Computed values

Ba5Sb4 in Cmce was studied in r²SCAN+rVV10 with HSE06 band edges (remark: only lower bounds), where its p-type doping limit above the VBM equals -0.65 eV and its n-type doping limit below the CBM equals -0.22 eV.